{"formula": "Ca3PtSn3Bi2", "sg": "P-62m", "xc": "r2SCAN+rVV10", "ħω_p (intraband, unscreened) [eV]": 3.95, "minimum Drude plasma frequency over polarization directions [eV]": 3.06, "position of the lowest plasmon resonance [eV]": 13.03, "solar absorptivity of the opaque material [%]": 44, "T_lum (film thickness 10 nm) [%]": 25, "width of the photon-energy range with hyperbolic dispersion [eV]": 0.00}
{"formula": "HfCr2Al5", "sg": "I4/mmm", "xc": "r²SCAN", "ħω_p (intraband, unscreened) [eV]": 3.12, "minimum Drude plasma frequency over polarization directions [eV]": 2.52, "position of the lowest plasmon resonance [eV]": 17.05, "solar absorptivity of the opaque material [%]": 44, "T_lum (film thickness 10 nm) [%]": 19, "width of the photon-energy range with hyperbolic dispersion [eV]": 0.00}
{"formula": "CoPt2", "sg": "I4/mmm", "xc": "r²SCAN", "ħω_p (intraband, unscreened) [eV]": 7.01, "minimum Drude plasma frequency over polarization directions [eV]": 5.51, "−ε1/ε2 at 633 nm": 0.68, "solar absorptivity of the opaque material [%]": 27, "T_lum (film thickness 10 nm) [%]": 18, "width of the photon-energy range with hyperbolic dispersion [eV]": 0.00}
{"formula": "Ba2RhPd3Sn4", "sg": "P-4m2", "xc": "r²SCAN", "ħω_p (intraband, unscreened) [eV]": 4.22, "minimum Drude plasma frequency over polarization directions [eV]": 2.70, "position of the lowest plasmon resonance [eV]": 11.37, "−ε1/ε2 at 633 nm": 0.69, "solar absorptivity of the opaque material [%]": 37, "T_lum (film thickness 10 nm) [%]": 42}
{"formula": "ZnSnBiSb", "sg": "R3m", "xc": "r2SCAN+rVV10", "ħω_p (intraband, unscreened) [eV]": 1.99, "minimum Drude plasma frequency over polarization directions [eV]": 1.91, "position of the lowest plasmon resonance [eV]": 13.40, "solar absorptivity of the opaque material [%]": 58, "T_lum (film thickness 10 nm) [%]": 32, "width of the photon-energy range with hyperbolic dispersion [eV]": 0.00}
{"formula": "Ni4Al", "sg": "I4/m", "xc": "r²SCAN", "ħω_p (intraband, unscreened) [eV]": 5.02, "position of the lowest plasmon resonance [eV]": 13.03, "−ε1/ε2 at 633 nm": 0.53, "solar absorptivity of the opaque material [%]": 32, "T_lum (film thickness 10 nm) [%]": 23, "width of the photon-energy range with hyperbolic dispersion [eV]": 0.00}
{"formula": "ScZrPtGa", "sg": "Amm2", "xc": "r²SCAN", "ħω_p (intraband, unscreened) [eV]": 3.39, "minimum Drude plasma frequency over polarization directions [eV]": 2.48, "position of the lowest plasmon resonance [eV]": 14.25, "−ε1/ε2 at 633 nm": 0.04, "solar absorptivity of the opaque material [%]": 43, "T_lum (film thickness 10 nm) [%]": 25}
{"formula": "Ti4IrZn", "sg": "P4/mmm", "xc": "r²SCAN", "ħω_p (intraband, unscreened) [eV]": 3.60, "minimum Drude plasma frequency over polarization directions [eV]": 2.31, "position of the lowest plasmon resonance [eV]": 14.81, "solar absorptivity of the opaque material [%]": 43, "T_lum (film thickness 10 nm) [%]": 17, "width of the photon-energy range with hyperbolic dispersion [eV]": 0.00}